Computed values

| crystal | space group | functional | remark | result |
|---|---|---|---|---|
| Bi₁₆Al₃₁CuSb₁₆ | C2 | r2SCAN+rVV10 | - | total spin moment per formula unit 0.00 μB |
| NaPVO₄ | I4̄ | LDA | another spin order may be lower | net magnetic moment 3.00 μB per formula unit |
| NiAgF₆ | P2₁/c | r2SCAN+U | - | total magnetic moment 0.00 μB/formula unit |
| Zn₂Ag₂Ca₃P₄ | P3̄m1 | r2SCAN | - | magnetic moment 0.00 μB per formula unit |
| In₆Cd₄Sb₁₂Te | I4̄3m | r2SCAN | - | net magnetic moment 0.00 μB/formula unit |
| Mn₂TaSi | Fm3̄m | PBEsol+SOC | - | net magnetic moment per f.u. 0.94 μ_B |
| Hg₄Ti₅ | P4/nmm | r2SCAN | - | net magnetic moment per f.u. 0.00 μ_B |
| MnCd₄Se₅ | I4̄ | r2SCAN+rVV10 | - | net magnetisation 0.00 μB per formula unit |